Calculated properties

fluorite-type SnO2 / DFT (PBEsol) / cell volume V 132.1 Å³ / number of atoms in the cell 12